Calculated properties

We ran r²SCAN on SrNiCuAu (Pm) and found that its shortest center-to-vertex distance in the Au coordination polyhedron is 2.494 Å and its distance from gold to the furthest atom in its first coordination sphere is 3.305 Å.